Calculated properties

Calculations on Li₂HgSiSe₄ (Pmn2₁) with r2SCAN (remark: doubtful) yield a hole mass (harmonic mean over directions) of 0.788 m_e.

Calculations on NaLi2IrCl6 (R3) with r2SCAN yield a theoretical least direct gap of 2.47 eV and a theoretical band gap with spin-orbit coupling of 2.33 eV.